Computed values

## rhombohedral Ba<sub>3</sub>AgUS<sub>6</sub> in R-3c, no. 167
r2SCAN+rVV10 results
S<sub>vib</sub>(50 K): 82 J/(mol K)
S<sub>vib</sub>(100 K): 186 J/(mol K)
S<sub>vib</sub>(200 K): 339 J/(mol K)
S<sub>vib</sub>(298 K): 440 J/(mol K)
S<sub>vib</sub>(600 K): 626 J/(mol K)
S<sub>vib</sub>(1000 K): 764 J/(mol K)

## monoclinic LiBa<sub>2</sub>GaS<sub>4</sub> in P2<sub>1</sub>/m, no. 11
r2SCAN+rVV10 results
S<sub>vib</sub>(50 K): 35.2 J/(mol K)
S<sub>vib</sub>(100 K): 96.0 J/(mol K)
S<sub>vib</sub>(200 K): 195.2 J/(mol K)
S<sub>vib</sub>(298 K): 265.6 J/(mol K)
S<sub>vib</sub>(600 K): 398.4 J/(mol K)
S<sub>vib</sub>(1000 K): 498.4 J/(mol K)

## orthorhombic SrNbO<sub>3</sub> in Pnma, no. 62
DFT (r2SCAN) results
S<sub>vib</sub>(50 K): 8.0 J/(mol K)
S<sub>vib</sub>(100 K): 30.5 J/(mol K)
S<sub>vib</sub>(200 K): 75.0 J/(mol K)
S<sub>vib</sub>(298 K): 112.0 J/(mol K)
S<sub>vib</sub>(600 K): 189.0 J/(mol K)
S<sub>vib</sub>(1000 K): 250.5 J/(mol K)

## elpasolite Rb<sub>2</sub>NaGaF<sub>6</sub>
DFT (r2SCAN) results
S<sub>vib</sub>(50 K): 27 J/(mol K)
S<sub>vib</sub>(100 K): 91 J/(mol K)
S<sub>vib</sub>(200 K): 203 J/(mol K)
S<sub>vib</sub>(298 K): 286 J/(mol K)
S<sub>vib</sub>(600 K): 449 J/(mol K)
S<sub>vib</sub>(1000 K): 574 J/(mol K)

## monoclinic CH<sub>3</sub>NH<sub>3</sub>AsO<sub>2</sub>·H<sub>2</sub>O in P2<sub>1</sub>, no. 4
r2SCAN+rVV10 results
S<sub>vib</sub>(50 K): 21 J/(mol K)
S<sub>vib</sub>(100 K): 60 J/(mol K)
S<sub>vib</sub>(200 K): 126 J/(mol K)
S<sub>vib</sub>(298 K): 179 J/(mol K)
S<sub>vib</sub>(600 K): 304 J/(mol K)
S<sub>vib</sub>(1000 K): 427 J/(mol K)

## orthorhombic Rh<sub>3</sub>Te<sub>2</sub> in Cmcm, no. 63
DFT (r2SCAN) results
S<sub>vib</sub>(50 K): 23.0 J/(mol K)
S<sub>vib</sub>(100 K): 72.0 J/(mol K)
S<sub>vib</sub>(200 K): 145.0 J/(mol K)
S<sub>vib</sub>(298 K): 192.0 J/(mol K)
S<sub>vib</sub>(600 K): 277.5 J/(mol K)
S<sub>vib</sub>(1000 K): 341.0 J/(mol K)

## tetragonal CsNaSe in P4/nmm, no. 129
r2SCAN+rVV10 results
S<sub>vib</sub>(50 K): 27.0 J/(mol K)
S<sub>vib</sub>(100 K): 62.1 J/(mol K)
S<sub>vib</sub>(200 K): 108.0 J/(mol K)
S<sub>vib</sub>(298 K): 136.5 J/(mol K)
S<sub>vib</sub>(600 K): 188.1 J/(mol K)
S<sub>vib</sub>(1000 K): 226.2 J/(mol K)

## Y(SeO4)F in C2/m
DFT (r2SCAN) results
S<sub>vib</sub>(50 K): 12.6 J/(mol K)
S<sub>vib</sub>(100 K): 43.4 J/(mol K)
S<sub>vib</sub>(200 K): 102.9 J/(mol K)
S<sub>vib</sub>(298 K): 151.2 J/(mol K)
S<sub>vib</sub>(600 K): 253.4 J/(mol K)
S<sub>vib</sub>(1000 K): 337.4 J/(mol K)